DFT results

NaSc(CN2)2 [Pbcn] was studied in DFT-r2SCAN, where its electron effective mass mn* (density of states) equals 6.6 mₑ, its electron effective density of states (Nc) at 300 K equals 4.2e+20 cm^-3, its E_CB2 − E_CB1 equals 0.00 eV, its effective mass of a hole (m*h) equals 1.7 mₑ, its hole DOS mass mdh equals 1.9 mₑ and its effective density of states at the valence band edge at 300 K equals 6.6e+19 cm^-3. Rb3LiCe2S6 [C2/m, No. 12] was studied in r2SCAN+rVV10, where its electron effective mass mn* (density of states) equals 25 mₑ, its electron effective density of states (Nc) at 300 K equals 3.2e+21 cm^-3, its E_CB2 − E_CB1 equals 0.00 eV, its effective mass of a hole (m*h) equals 3.3 mₑ, its hole DOS mass mdh equals 10 mₑ and its effective density of states at the valence band edge at 300 K equals 8.5e+20 cm^-3. Ra2H2Po [I4/mmm, No. 139] was studied in r2SCAN+rVV10, where its electron effective mass mn* (density of states) equals 0.43 mₑ, its electron effective density of states (Nc) at 300 K equals 7.1e+18 cm^-3, its E_CB2 − E_CB1 equals 1.49 eV, its effective mass of a hole (m*h) equals 1.4 mₑ, its hole DOS mass mdh equals 11 mₑ and its effective density of states at the valence band edge at 300 K equals 9.1e+20 cm^-3. Rb3CuTe2 [R-3c, No. 167] was studied in r2SCAN+rVV10, where its electron effective mass mn* (density of states) equals 0.34 mₑ, its electron effective density of states (Nc) at 300 K equals 5e+18 cm^-3, its E_CB2 − E_CB1 equals 0.79 eV, its effective mass of a hole (m*h) equals 11 mₑ, its hole DOS mass mdh equals 15 mₑ and its effective density of states at the valence band edge at 300 K equals 1.5e+21 cm^-3. Within DFT-r2SCAN, 33R-SiC [R3m] is found to have an electron effective mass mn* (density of states) of 1.2 mₑ, an electron effective density of states (Nc) at 300 K of 3.3e+19 cm^-3, an E_CB2 − E_CB1 of 0.03 eV, an effective mass of a hole (m*h) of 1.4 mₑ, a hole DOS mass mdh of 2.3 mₑ and an effective density of states at the valence band edge at 300 K of 8.9e+19 cm^-3. When SiC (α, P63mc) is measured, the hole mass is 1 m_e (weighted average). Sr3FeO4F [I4/mcm, No. 140] was studied in r2SCAN+U, where its electron effective mass mn* (density of states) equals 14 mₑ, its electron effective density of states (Nc) at 300 K equals 1.3e+21 cm^-3, its energy separation to the next conduction band of the same spin equals 0.00 eV, its effective mass of a hole (m*h) equals 10 mₑ, its hole DOS mass mdh equals 17 mₑ and its effective density of states at the valence band edge at 300 K equals 1.8e+21 cm^-3. La2AgAlS5 [Cmc21, No. 36] was studied in DFT-r2SCAN, where its electron effective mass mn* (density of states) equals 1.8 mₑ, its electron effective density of states (Nc) at 300 K equals 6.1e+19 cm^-3, its E_CB2 − E_CB1 equals 0.19 eV, its effective mass of a hole (m*h) equals 2.0 mₑ, its hole DOS mass mdh equals 3.5 mₑ and its effective density of states at the valence band edge at 300 K equals 1.6e+20 cm^-3. Within r2SCAN+rVV10, Ba5In4Sb6 [Pmmn, No. 59] is found to have an electron effective mass mn* (density of states) of 0.91 mₑ, an electron effective density of states (Nc) at 300 K of 2.2e+19 cm^-3, an E_CB2 − E_CB1 of 0.00 eV, an effective mass of a hole (m*h) of 0.51 mₑ, a hole DOS mass mdh of 0.49 mₑ and an effective density of states at the valence band edge at 300 K of 8.5e+18 cm^-3.